Computed values

compound  symmetry  method  result
Ag2AuSb  I4/mmm, No. 139  r2SCAN  average net Bader charge per Ag atom 0.11 e; average net Bader charge per Au atom -0.46 e; average net Bader charge per Sb atom 0.24 e
Ca2AgAu4Al3  P-4m2, No. 115  r2SCAN  average net Bader charge per Ca atom 1.47 e; average net Bader charge per Ag atom -0.21 e; average net Bader charge per Au atom -1.86 e; average net Bader charge per Al atom 1.57 e
K2MgPuO6  Fm-3m, No. 225  r2SCAN  average net Bader charge per K atom 0.85 e; average net Bader charge per Mg atom 1.77 e; average net Bader charge per Pu atom 2.81 e; average net Bader charge per O atom -1.05 e
CuAu3Zn8  Fmmm, No. 69  r2SCAN  average net Bader charge per Cu atom -0.25 e; average net Bader charge per Au atom -0.84 e; average net Bader charge per Zn atom 0.34 e
AmI2  P2_1/c, No. 14  r²SCAN+rVV10  average net Bader charge per Am atom 1.41 e; average net Bader charge per I atom -0.70 e
SrZn(SeO4)2  R-3, No. 148  r2SCAN  average net Bader charge per Sr atom 1.72 e; average net Bader charge per Zn atom 1.47 e; average net Bader charge per Se atom 2.94 e; average net Bader charge per O atom -1.13 e
AcMg6In2  P4/mmm, No. 123  r2SCAN  average net Bader charge per Ac atom 1.54 e; average net Bader charge per Mg atom 0.51 e; average net Bader charge per In atom -2.31 e
Ba2Pd6Bi  C2/m  r2SCAN  average net Bader charge per Ba atom 1.24 e; average net Bader charge per Pd atom -0.43 e; average net Bader charge per Bi atom 0.10 e
Mn3Ni  Fm-3m  r2SCAN  average net Bader charge per Mn atom 0.26 e; average net Bader charge per Ni atom -0.77 e
KNiPaTe3  P2_1/m, No. 11  r²SCAN+rVV10  average net Bader charge per K atom 0.80 e; average net Bader charge per Ni atom -0.08 e; average net Bader charge per Pa atom 1.80 e; average net Bader charge per Te atom -0.84 e
Rh3As2  P-4m2, No. 115  r2SCAN  average net Bader charge per Rh atom -0.08 e; average net Bader charge per As atom 0.12 e
D03 Fe3Ni  -  r2SCAN  average net Bader charge per Fe atom 0.14 e; average net Bader charge per Ni atom -0.42 e
La3Pd3Au2  P-62m, No. 189  r2SCAN  average net Bader charge per La atom 1.56 e; average net Bader charge per Pd atom -0.80 e; average net Bader charge per Au atom -1.13 e
Ba4SI4  C2/m, No. 12  r²SCAN+rVV10  average net Bader charge per Ba atom 1.27 e; average net Bader charge per S atom -1.65 e; average net Bader charge per I atom -0.86 e
Fe2Ni6Au  C2/m, No. 12  r2SCAN  average net Bader charge per Fe atom 0.58 e; average net Bader charge per Ni atom -0.07 e; average net Bader charge per Au atom -0.73 e
La3Au4Al7  C2/m, No. 12  r2SCAN  average net Bader charge per La atom 1.46 e; average net Bader charge per Au atom -2.62 e; average net Bader charge per Al atom 0.87 e
RuPd2Pt8  C2/m, No. 12  r2SCAN  average net Bader charge per Ru atom 0.62 e; average net Bader charge per Pd atom 0.13 e; average net Bader charge per Pt atom -0.11 e
Li3AgTh2Te6  C2/m, No. 12  r²SCAN+rVV10  average net Bader charge per Li atom 0.90 e; average net Bader charge per Ag atom 0.30 e; average net Bader charge per Th atom 2.05 e; average net Bader charge per Te atom -1.18 e
Ca3Ni3PdO8  R-3m, No. 166  r²SCAN+U  average net Bader charge per Ca atom 1.53 e; average net Bader charge per Ni atom 1.29 e; average net Bader charge per Pd atom 1.34 e; average net Bader charge per O atom -1.23 e
LaNiPdGe2  P4/nmm, No. 129  r2SCAN  average net Bader charge per La atom 1.56 e; average net Bader charge per Ni atom -0.48 e; average net Bader charge per Pd atom -0.57 e; average net Bader charge per Ge atom -0.25 e
RbMgPuTe3  P21/m  r²SCAN+rVV10  average net Bader charge per Rb atom 0.81 e; average net Bader charge per Mg atom 1.60 e; average net Bader charge per Pu atom 1.60 e; average net Bader charge per Te atom -1.34 e
Ce3Pd4Si4  Immm  r2SCAN  average net Bader charge per Ce atom 1.58 e; average net Bader charge per Pd atom -0.98 e; average net Bader charge per Si atom -0.20 e
Mg3Ir2P2  Cmcm, No. 63  r2SCAN  average net Bader charge per Mg atom 1.63 e; average net Bader charge per Ir atom -1.54 e; average net Bader charge per P atom -0.90 e
Ag2CdSiS4  Pmn2_1, No. 31  r2SCAN  average net Bader charge per Ag atom 0.45 e; average net Bader charge per Cd atom 0.98 e; average net Bader charge per Si atom 2.68 e; average net Bader charge per S atom -1.14 e
FeC4O4Br2  C2, No. 5  r²SCAN+U+rVV10  average net Bader charge per Fe atom 1.02 e; average net Bader charge per C atom 1.13 e; average net Bader charge per O atom -1.15 e; average net Bader charge per Br atom -0.47 e
C7H11NO5  P-1  r²SCAN+rVV10  average net Bader charge per C atom 0.53 e; average net Bader charge per H atom 0.36 e; average net Bader charge per O atom -1.27 e; average net Bader charge per N atom -1.34 e
Ba3AgPuS6  R-3c, No. 167  r²SCAN+rVV10  average net Bader charge per Ag atom 0.47 e; average net Bader charge per Ba atom 1.49 e; average net Bader charge per Pu atom 1.90 e; average net Bader charge per S atom -1.14 e
BaSr2Cd4  Immm  r2SCAN  average net Bader charge per Ba atom 1.20 e; average net Bader charge per Sr atom 1.26 e; average net Bader charge per Cd atom -0.93 e
Tl2TiI5Br  I4mm, No. 107  r²SCAN+rVV10  average net Bader charge per Tl atom 0.71 e; average net Bader charge per Ti atom 1.77 e; average net Bader charge per I atom -0.52 e; average net Bader charge per Br atom -0.58 e
Ag2Au6Sb  C2/m, No. 12  r2SCAN  average net Bader charge per Ag atom 0.27 e; average net Bader charge per Au atom -0.18 e; average net Bader charge per Sb atom 0.53 e
NaCuScTe3  P2_1/m, No. 11  r²SCAN+rVV10  average net Bader charge per Na atom 0.86 e; average net Bader charge per Cu atom 0.17 e; average net Bader charge per Sc atom 1.67 e; average net Bader charge per Te atom -0.90 e
Tm6FeSb2  P-62m, No. 189  r²SCAN+rVV10  average net Bader charge per Tm atom 1.12 e; average net Bader charge per Fe atom -2.64 e; average net Bader charge per Sb atom -2.03 e